* KBe2BO3F2 [R32]: r²SCAN+rVV10 unit cell volume (hexagonal axes) 302.4 Å³, number of atoms in the cell 27
* Ta2Ca3O3S4 [P63]: GGA-PBEsol cell volume V (Z = 2) 434.5 Å³, volume per atom 18.11 Å³
* copper gallium tungsten oxide CuGaW2O6 [R3]: r²SCAN+SOC unit cell volume (hexagonal axes, Z = 3) 313.4 Å³, volume per atom 10.45 Å³
* MgZn6S7 [R3m]: GGA-PBEsol volume of the unit cell (hexagonal axes, 42 atoms) 825.7 Å³
* titanium vanadium silicide TiVSi2 [P4/mmm]: DFT-LDA volume of the conventional unit cell (Z = 1) 58.43 Å³
* Pd2Te [P63/mmc]: PET-MAD-S 1.6 (machine-learned potential) cell volume (Z = 2) 118.3 Å³, volume per atom 19.72 Å³
* B2AsBi [P-4m2]: GGA-PBE unit cell volume (Z = 1) 68.63 Å³, volume per atom 17.16 Å³
* Mn-Ir-Ni-Al compound MnIrNiAl [Pmmm]: HISS (remark: doubtful: it relaxed to a cell whose proportions differ from the given one's by over 8%) cell volume V 52.84 Å³, number of formula units Z 1
* lanthanum iron aluminum carbide La2Fe2Al2C [C2/m]: r²SCAN+rVV10 cell volume (Z = 2) 262.2 Å³, volume per atom 18.73 Å³
* D8m W5Si3: r²SCAN volume of the conventional unit cell 457.0 Å³, number of atoms in the cell 32, volume per atom 14.28 Å³
* Sr2TeF2 [I4/mmm]: PET-MAD-S 1.6 (machine-learned potential) unit-cell volume (Z = 2) 227.2 Å³
* Ga7As2Sb5 [R3m]: GGA-PBE cell volume V (hexagonal axes) 1186 Å³, number of atoms in the cell 42
* Li-Ag-Bi compound Li9Ag3Bi4 [P-43m]: r²SCAN unit cell volume (Z = 1) 309.9 Å³
* sodium aluminum gallium telluride Na2AlGaTe4 [Pc]: PET-OMat-S (machine-learned potential) volume of the conventional unit cell 562.0 Å³, number of formula units Z 2, volume per atom 35.12 Å³
* Ag-Al compound Ag7Al [Pmmm]: vdW-DF3-opt2 unit-cell volume 135.9 Å³, number of formula units Z 1, volume per atom 16.99 Å³
* lanthanum copper zinc phosphide LaCuZnP2 [P3m1]: GGA-PBE cell volume (5 atoms) 97.60 Å³, volume per atom 19.52 Å³
* manganese selenide MnSe [R-3m]: r²SCAN+rVV10 cell volume V (hexagonal axes, Z = 3) 117.9 Å³
* tungsten boride W5B21 [P63/m]: rVV10 unit cell volume (Z = 2) 450.3 Å³
* lithium titanium nitride LiTi7N8 [Pmmm]: r²SCAN cell volume (Z = 1) 149.8 Å³
* Na2Sb2STe2Se [P1]: HSE cell volume V 245.6 Å³, number of formula units Z 1
* titanium ruthenium molybdenum carbide Ti2RuMoC4 [P2/m]: r²SCAN conventional cell volume (8 atoms) 80.42 Å³
* GdPt2Sn [P63/mmc]: GGA-PBE unit cell volume 167.3 Å³, number of formula units Z 2
* Hg-Al compound HgAl5 [P-6m2]: r²SCAN conventional cell volume 105.7 Å³, number of atoms in the cell 6
* Ni-Cu compound NiCu2 [Cmcm]: GGA-PBEsol volume of the unit cell 131.5 Å³, number of formula units Z 4